Calculated properties

compound & symmetry & system & theory & remark & static relative permittivity \\
\hline
Mg2Cd3Te5 & I-4m2, #119 & uniaxial strain ε = +0.8% along [100] & r2SCAN & - & 9.2 \\
Y4N2Te2Se & C2/m & - & r2SCAN & - & 25.6 \\
MgNi4CoO8 & P-1, #2 & - & r2SCAN+U and HSE06 & - & 9.6 \\
MgZn2SeO6 & C2/c & - & r2SCAN & - & 11.6 \\
Sr2CrTaO6 & I4/m, #87 & - & r2SCAN+U and HSE06 & - & 21.4 \\
RaTe2 & C2/c, #15 & - & r2SCAN & doubtful & 13.8 \\
Rb2O2H2SeCl4 & Cmc21, #36 & - & r2SCAN & - & 10.1 \\
Cs2UO4 & I4/mmm, #139 & ε_biax = +1.5% in the (001) plane & r2SCAN+D3(BJ) & - & 13.1 \\